{"formula": "Ca₈In₂Sn", "sg": "#12", "xc": "DFT (r2SCAN)", "V/N [Å^3/atom]": 33.3}
{"formula": "ordered Mg₀.₈Cd₀.₂S", "sg": "#156", "xc": "DFT (r2SCAN)", "largest linear electro-optic coefficient [pm/V]": 0.88, "maximum n³r [pm/V]": 7.28, "largest electro-optic n³r normalised to the permittivity along the field [pm/V]": 1.02}
{"formula": "MoO₃(100) on an InGaP₂(100) [zincblende (110)] substrate", "xc": "r2SCAN+rVV10 with HSE06 band edges", "valence band offset Ev(MoO₃) − Ev(InGaP₂) [eV]": -2.95, "conduction band offset Ec(MoO₃) − Ec(InGaP₂) [eV]": -1.53}
{"formula": "SrAlB₃O₇", "sg": "#67", "case": "free holes", "xc": "HSE06 + spin-orbit coupling", "maximum power factor divided by relaxation time at room temperature [×10¹⁰ W/(m K² s)]": 19, "maximum power factor divided by relaxation time at 600 K [×10¹⁰ W/(m K² s)]": 34, "maximum power factor divided by relaxation time at 900 K [×10¹⁰ W/(m K² s)]": 38}
{"formula": "Ti₃Ag₃Au", "sg": "#65", "xc": "DFT (PBEsol)", "V/N [Å^3/atom]": 16.4}
{"formula": "C-type Ce₂O₃", "xc": "r2SCAN+U", "Vzz(O) [×10²¹ V/m²]": -0.93, "electric field gradient asymmetry η at the oxygen nucleus": 0.97, "magnitude of e²qQ/h at the O site [MHz]": 0.577, "highest nuclear quadrupole resonance frequency of oxygen [MHz]": 0.153}
{"formula": "FeNi₉Cu₂", "sg": "#123", "xc": "r2SCAN + spin-orbit coupling", "local orbital moment on Cu for spin quantisation along the c axis [Bohr magnetons]": 0.003, "orbital moment of Cu for a-axis magnetisation [Bohr magnetons]": 0.001}
{"formula": "NaCdZn₂F₇", "sg": "#74", "xc": "r2SCAN + spin-orbit coupling", "hole-band spin splitting [meV]": 0.00, "spin-splitting coefficient αVB [eV Å]": 0.00, "conduction band spin-splitting energy [meV]": 0.00, "CB spin-splitting coefficient α [eV Å]": 0.00}
{"formula": "K₂PbMnCl₆", "sg": "#12", "xc": "r2SCAN+U+rVV10", "energy separation to the next valence band of the same spin [eV]": 0.18}
{"formula": "EuWO4", "sg": "I41/a", "xc": "r2SCAN+rVV10, corrected for spin-orbit coupling", "enthalpy of formation [eV per atom]": -2.90}
{"formula": "Zn₆As₂Se₃", "sg": "#119", "xc": "hybrid DFT (HSE06)", "calculated Eg (direct) [eV]": 1.05}
{"formula": "InIrSe₃", "sg": "#148", "xc": "r2SCAN+rVV10", "enthalpy of formation [eV per atom]": -0.46}